DFT results

r2SCAN+U predicts that Cs4Pu3O10 (space group P-1) has a saturation magnetic polarisation Js of 0.29 T.

r2SCAN+rVV10 predicts that rhombohedral CeNa4Np3Te8 (space group R-3m) has a saturation magnetic polarisation Js of 0.29 T.

DFT (r2SCAN) gives MnV2O4 (space group Fd-3m) (remark: the magnetic order is undecided) a saturation magnetic polarisation Js of 0.46 T. In the lab, MnV2O4 (Fd-3m) shows a saturation moment per atom of 0.293 μB (spinel, 4 K).

r2SCAN+rVV10 gives monoclinic Cl6K2NaRu (space group C2/m) a saturation magnetic polarisation Js of 0.047 T.